{"formula": "ScTiW₂C₃", "sg": "Cm", "xc": "DFT (r2SCAN)", "remark": "metallic, and in good metals electrons carry most of the heat", "Pugh ratio (K/G)": 1.52, "longitudinal sound velocity [km/s]": 6.31, "transverse elastic wave velocity vt [km/s]": 3.73, "mean acoustic wave velocity [km/s]": 4.14, "Debye temperature θD [K]": 538, "κ_min [W/(m·K)]": 1.5}
{"formula": "GaAs", "lab value": "bulk modulus 74.66 GPa (298 K, isothermal)", "xc": "HSE06+D3", "B0 [GPa]": 80}
{"formula": "MgMn2B6", "sg": "Immm", "xc": "DFT (r2SCAN)", "net magnetic moment μ [μB per atom]": 0.0}
{"formula": "Mg₃Rh₂Ga₇", "sg": "C2/c", "xc": "DFT (r2SCAN)", "mean atoms-in-molecules (AIM) charge on Mg [e]": 1.57, "mean atoms-in-molecules (AIM) charge on Rh [e]": -1.65, "mean atoms-in-molecules (AIM) charge on Ga [e]": -0.20}
{"formula": "MgTa₂O₆", "sg": "Pbcn", "case": "Ta antisite on the Mg site", "xc": "r2SCAN with HSE06 band edges", "remark": "further charges may be stable", "(+2/+3) level relative to the valence band maximum [eV]": 4.23, "(+2/+3) level's depth below the conduction band minimum [eV]": 1.53, "(+1/+2) level relative to the valence band maximum [eV]": 4.75, "(+1/+2) level's depth below the conduction band minimum [eV]": 1.00}
{"formula": "Sc₂Zr₂N₃", "sg": "C2/m", "xc": "DFT (r2SCAN)", "V/N [Å³ per atom]": 14}
{"formula": "Sr₂UMoO₆", "sg": "P2₁/c", "xc": "r2SCAN+U", "conduction-band effective mass along b [m0]": 2.5, "me* at 7° from a [m0]": 2.6, "electron effective mass along a direction 7° from the reciprocal axis c* [m0]": 3.5}
{"formula": "CdGaPSe", "sg": "R3m", "xc": "WC", "V/N [Å³ per atom]": 24}
{"formula": "As4Se3", "sg": "R-3m", "xc": "r2SCAN+SOC", "remark": "The undoped crystal's own electrons and holes change the coefficient by 10 μV/K or more up to 10¹⁹ per cm³ at 300 K, up to 10²⁰ at 600 K and up to 10²⁰ at 900 K, and the second set's often at heavier doping and lower temperature too. Those values, of which some even have their sign reversed, hang on the gap, and on giving electrons and holes the same relaxation time. r2SCAN usually makes a gap too narrow. HSE06 gives these bands a gap of 0.14 eV", "undoped conductivity σ along lattice vector a divided by scattering time τ at 300 K [×10¹⁸ per Ω m s]": 1.4, "undoped conductivity σ along lattice vector a divided by scattering time τ at 600 K [×10¹⁸ per Ω m s]": 7.5, "undoped conductivity σ along lattice vector a divided by scattering time τ at 900 K [×10¹⁸ per Ω m s]": 16, "c-axis electrical conductivity per relaxation time σ/τ of the undoped material at 300 K [×10¹⁸ per Ω m s]": 1.5, "c-axis electrical conductivity per relaxation time σ/τ of the undoped material at 600 K [×10¹⁸ per Ω m s]": 5.9, "c-axis electrical conductivity per relaxation time σ/τ of the undoped material at 900 K [×10¹⁸ per Ω m s]": 11}
{"formula": "TaRhPtPd", "sg": "I-4m2", "xc": "r2SCAN+SOC", "V/N [Å³ per atom]": 15}
{"formula": "Ta₄Ga₂N", "sg": "Pbam", "xc": "DFT (r2SCAN)", "Fermi-level DOS including spin-orbit effects [per eV per atom]": 0.30}
{"formula": "Cs₂TlIrBr₆", "sg": "Fm3̄m", "xc": "r2SCAN+rVV10", "distance to the convex hull [meV per atom]": 14, "cohesive energy Ec [eV per atom]": 3.22, "mass per unit volume [g/cm^3]": 5.56, "formation energy E_f calculated with spin–orbit coupling (SOC) [eV per atom]": -1.165}
{"formula": "Nb₂AlC MAX phase", "xc": "vdW-DF-cx", "enthalpy of formation [eV per atom]": -0.6}
{"formula": "Y₃Au(001) slab", "sg": "Pnma", "case": "top layer Au, then Y", "xc": "DFT (r2SCAN)", "displacement of surface gold atoms away from the middle of the slab [angstrom]": -0.56}
{"formula": "a-Si₀.₄₂N₀.₅₃O₀.₀₅ (2.909 g/cc)", "xc": "r2SCAN+rVV10", "remark": "a learned potential made the glass", "harmonic specific heat at 100 K [kJ/(kg K)]": 0.160, "harmonic specific heat at 150 K [kJ/(kg K)]": 0.316, "harmonic specific heat at 200 K [kJ/(kg K)]": 0.464, "harmonic specific heat at 250 K [kJ/(kg K)]": 0.595, "harmonic specific heat at 300 K [kJ/(kg K)]": 0.705, "harmonic specific heat at 400 K [kJ/(kg K)]": 0.867}
{"formula": "ordered PtS₀.₇₅Se₁.₂₅", "sg": "Pm", "case": "ultrathin sheet, layer count 1", "xc": "vdW-DF-cx", "calculated band gap [eV]": 1.5}